{"formula": "HfSe", "sg": "No. 187", "xc": "PBEsol+SOC", "unit-cell volume (Z = 1) [Å³]": 37.50}
{"formula": "Au2Ti4N3", "sg": "No. 164", "xc": "r2SCAN", "unit-cell volume (9 atoms) [Å³]": 108.6}
{"formula": "zircon-type scandium orthophosphate", "sg": "No. 141", "xc": "BEEF-vdW", "unit-cell volume (24 atoms) [Å³]": 260.4}
{"formula": "MgSn3O4", "sg": "Pmm2", "xc": "SevenNet-l3i5+D3(BJ) (machine-learned potential)", "unit-cell volume (Z = 1) [Å³]": 139.8}
{"formula": "Cu2CoSe3", "sg": "No. 164", "xc": "r2SCAN+rVV10", "unit-cell volume [Å³]": 106.6, "number of formula units Z": 1}
{"formula": "Pb3HfTi2S9", "sg": "No. 65", "xc": "r2SCAN", "unit-cell volume [Å³]": 692.8, "number of formula units Z": 2}
{"formula": "In5GaN5Sb", "sg": "P3m1", "xc": "RPBE", "unit-cell volume (Z = 1) [Å³]": 221.0}
{"formula": "MnFe7N2", "sg": "I4/mmm", "xc": "PET-OMat-S (machine-learned potential)", "remark": "not the ground state", "unit-cell volume [Å³]": 213.2, "number of atoms in the cell": 20}
{"formula": "Sc2SnS5", "sg": "C2/m", "xc": "r2SCAN", "unit-cell volume (Z = 2) [Å³]": 368.5}
{"formula": "Sc9B3InSn2", "sg": "No. 164", "xc": "PBEsol", "unit-cell volume [Å³]": 294.6, "number of atoms in the cell": 15, "volume per atom [Å³]": 19.64}
{"formula": "Co4HfZrSiGe3", "sg": "Amm2", "xc": "PBEsol", "unit-cell volume [Å³]": 278.3, "number of formula units Z": 2}
{"formula": "GaAl4P5", "sg": "No. 82", "xc": "PET-OMat-S (machine-learned potential)", "unit-cell volume [Å³]": 417.7, "number of formula units Z": 2, "volume per atom [Å³]": 20.89}
{"formula": "Mn3ReN4", "sg": "No. 23", "xc": "r2SCAN", "unit-cell volume (16 atoms) [Å³]": 191.8}
{"formula": "BaZrTe3", "sg": "No. 62", "xc": "r2SCAN+rVV10", "unit-cell volume [Å³]": 670.4, "number of formula units Z": 4}
{"formula": "HgZn3Se3Te", "sg": "P3m1", "xc": "PBEsol", "unit-cell volume [Å³]": 202.3, "number of formula units Z": 1}
{"formula": "hexagonal tungsten disilicide", "sg": "No. 180", "xc": "r2SCAN", "unit-cell volume [Å³]": 120.1, "number of formula units Z": 3}
{"formula": "CrS", "sg": "P21/c", "xc": "HSE06", "unit-cell volume [Å³]": 139.5, "number of atoms in the cell": 8}
{"formula": "CaGa2P2", "sg": "No. 194", "xc": "HSE06", "unit-cell volume (10 atoms) [Å³]": 210.8}
{"formula": "Mn4Cd9In", "sg": "No. 63", "xc": "PBE", "unit-cell volume (Z = 4) [Å³]": 1147}
{"formula": "Ca2SbCl", "sg": "No. 166", "xc": "r2SCAN+rVV10", "unit-cell volume (hexagonal axes, Z = 3) [Å³]": 353.2}
{"formula": "pyrite-type nickel diphosphide", "xc": "PET-MAD-S 1.6 (machine-learned potential)", "unit-cell volume [Å³]": 161.7, "number of atoms in the cell": 12}
{"formula": "Nb3Ru4Cu", "sg": "No. 139", "xc": "SevenNet-l3i5 (machine-learned potential)", "unit-cell volume (16 atoms) [Å³]": 245.8, "volume per atom [Å³]": 15.37}
{"formula": "GdMnO3", "sg": "Pnma", "xc": "HSEsol", "unit-cell volume (Z = 4) [Å³]": 226.0}
{"formula": "Pb5SSe4", "sg": "No. 71", "xc": "r2SCAN", "unit-cell volume [Å³]": 578.4, "number of formula units Z": 2}
{"formula": "TaWMo4CoIr", "sg": "No. 25", "xc": "PBEsol", "unit-cell volume (Z = 1) [Å³]": 119.7, "volume per atom [Å³]": 14.96}
{"formula": "InGa2Al3As2P4", "sg": "Cm", "xc": "r2SCAN", "unit-cell volume [Å³]": 529.3, "number of atoms in the cell": 24}
{"formula": "manganese arsenide", "sg": "No. 194", "xc": "PET-OMat-S (machine-learned potential)", "unit-cell volume [Å³]": 63.28, "number of formula units Z": 2}
{"formula": "In5Ga2Sb3As4", "sg": "No. 160", "xc": "PBEsol", "unit-cell volume (hexagonal axes, 42 atoms) [Å³]": 1229}
{"formula": "Sr2NiMoO6", "sg": "Fm-3m", "xc": "AM05", "unit-cell volume (Z = 4) [Å³]": 481.1}
{"formula": "LiLa2AuO2S2", "sg": "No. 115", "xc": "HSE12s", "unit-cell volume (Z = 1) [Å³]": 143.3, "volume per atom [Å³]": 17.91}
{"formula": "PbCdSn2Se4", "sg": "C2/m", "xc": "PET-OMat-S (machine-learned potential)", "unit-cell volume [Å³]": 439.4, "number of atoms in the cell": 16}
{"formula": "Cs2CuInBr6", "sg": "No. 123", "xc": "SevenNet-l3i5 (machine-learned potential)", "unit-cell volume (10 atoms) [Å³]": 337.2}